DFT results

CuMg$_{4}$O$_{5}$ in C2/m, no. 12 / r2SCAN / total magnetic moment per formula unit: 0.00 μB
Nb$_{3}$Mo$_{3}$Al$_{2}$ in Pmm2, no. 25 / r2SCAN / total magnetic moment per formula unit: 0.00 μB
RuCo$_{2}$NiAl$_{2}$ in P3m1, no. 156 / LDA (remark: another spin order may be lower) / total magnetic moment per formula unit: 1.01 μB
Co$_{4}$CuIn in F$\bar{4}$3m, no. 216 / PBEsol+SOC (remark: another spin order may be lower) / total magnetic moment per formula unit: 6.07 μB
Ti$_{2}$InN MAX phase / r2SCAN+rVV10 / total magnetic moment per formula unit: 0.00 μB
Cs$_{3}$FeBr$_{5}$ in I4/mcm, no. 140 / r2SCAN (remark: the magnetic order is undecided) / total magnetic moment per formula unit: 4.00 μB
ScInS$_{3}$ in Cmc2$_{1}$, no. 36 / r2SCAN+rVV10 / total magnetic moment per formula unit: 0.00 μB
TlIrF6 in R-3m / r2SCAN / total magnetic moment per formula unit: 0.00 μB
NaNiMnTe$_{3}$ in P2$_{1}$/m, no. 11 / r2SCAN / total magnetic moment per formula unit: 2.56 μB
CrSn$_{2}$ in P6$_{2}$22, no. 180 / r2SCAN (remark: another spin order may be lower) / total magnetic moment per formula unit: 3.89 μB
VPd$_{5}$Pt$_{2}$ in Pbam, no. 55 / r2SCAN / total magnetic moment per formula unit: 0.70 μB
Ca$_{2}$CdSb$_{2}$ in Pnma, no. 62 / r2SCAN / total magnetic moment per formula unit: 0.00 μB
Sc5Mo2C7 in Imm2 / r2SCAN / total magnetic moment per formula unit: 0.00 μB
Zn$_{4}$Ga$_{5}$Al$_{3}$O$_{16}$ in R$\bar{3}$m, no. 166 / r2SCAN / total magnetic moment per formula unit: 0.00 μB
La$_{2}$Sn$_{2}$O$_{7}$ in Fd$\bar{3}$m, no. 227 / r2SCAN / total magnetic moment per formula unit: 0.00 μB
Tl$_{3}$TaSe$_{2}$S$_{2}$ in Fmm2, no. 42 / r2SCAN+rVV10 / total magnetic moment per formula unit: 0.00 μB